Task: estimate the OFR2 result for Ni7Ru [Fm-3m, No. 225].
Answer: cell volume V (Z = 4) 347.2 Å³

Task: estimate the r²SCAN result for In2Al2NSb3 [P3m1, No. 156].
Answer: cell volume V 216.7 Å³ and number of formula units Z 1

Task: estimate the HSE result for Cd21NiSe22 [P-1, No. 2].
Answer: cell volume V (44 atoms) 1034 Å³

Task: estimate the r²SCAN result for SrOF [C2/m, No. 12].
Answer: cell volume V (12 atoms) 188.4 Å³

Q: What does r²SCAN give for La3Mg2Ag3In [Amm2]?
A: The cell volume V is 469.1 Å³, the number of atoms in the cell is 18 and the volume per atom is 26.06 Å³.

Q: What does GGA-PBEsol give for t-hafnia?
A: The cell volume V is 65.00 Å³, the number of atoms in the cell is 6 and the volume per atom is 10.83 Å³.

Q: What does MACE-MPA-0 (machine-learned potential) give for Fe2Cu3 [I4/mmm, No. 139]?
A: The cell volume V is 119.6 Å³ and the number of formula units Z is 2.

Q: What does r2SCAN+U give for Bi2NiO4 [P4/ncc, No. 130]?
A: The cell volume V (28 atoms) is 409.1 Å³.

Task: estimate the r2SCAN+rVV10 result for Ba2PCl [Pnma, No. 62].
Answer: cell volume V 546.2 Å³, number of formula units Z 4 and volume per atom 34.14 Å³

Task: estimate the GGA-PBE result for zinc sulphide [P3m1, No. 156].
Answer: cell volume V 323.0 Å³ and number of atoms in the cell 16

Q: What does r²SCAN give for Cd3TeSe2 [Cmc21]?
A: The cell volume V is 742.1 Å³, the number of formula units Z is 4 and the volume per atom is 30.92 Å³.

Task: estimate the r²SCAN result for LuTaO4 [P21212].
Answer: cell volume V 151.0 Å³ and number of formula units Z 2